First-principles data

At the r2SCAN+rVV10 level, the potassium silver chloride KAg2Cl3 (Cmcm, No. 63) shows an electron effective mass along [010] of 0.36 m0, an effective electron mass in the a direction of 0.42 m0 and an effective electron mass in the c direction of 0.45 m0.
At the r2SCAN meta-GGA level, the (100) face of Sr8PtSi2O14 (C2, No. 5) (terminated by O over O and Sr, from the bulk band edges) shows a surface ionization potential (IP) of 4.22 eV.
At the r2SCAN meta-GGA level, the Ca-Ni-In compound CaNiIn (C2/m, No. 12) shows a N(EF) of 0.48 per eV per atom.
According to r2SCANh, alpha-trimagnesium diantimonide has a calculated E_gap of 0.95 eV. When it is measured, the band gap is 0.8 eV.
At the r2SCAN meta-GGA level, KCdZn2(BO3)2F (P-31c, No. 163) shows a G-modulus of 33.8 GPa, a modulus of elasticity of 90.0 GPa, a Poisson's ratio σ of 0.33, a ρ_calc of 4.21 g/cm^3, a bulk modulus under hydrostatic loading of 81.6 GPa and a universal elastic anisotropy index of 1.4.
According to PET-OMat-S (machine-learned potential), ZnGa2PbN4 (Pmm2) has a formation energy per atom of 0.02 eV atom⁻¹.
According to r2SCAN meta-GGA, the tungsten boride W3B (Cmcm, No. 63) (remark: metallic, and in good metals electrons carry most of the heat) has a bulk/shear modulus ratio of 2.41, a P-wave velocity VP of 5.42 km s⁻¹, a shear wave velocity of 2.80 km s⁻¹, a Debye sound velocity vD of 3.14 km s⁻¹, a characteristic Debye temperature Θ of 394 K and a κL,min of 1.1 W/mK.
At the r2SCAN + SOC level, holes in CaZnOSe (P63mc, No. 186) shows a maximum S²σ/τ at 300 K for abs(S) ≥ 100 μV/K of 4.3 ×10¹⁰ W/(m K² s) and a maximum S²σ/τ at 600 K for abs(S) ≥ 100 μV/K of 19 ×10¹⁰ W/(m K² s).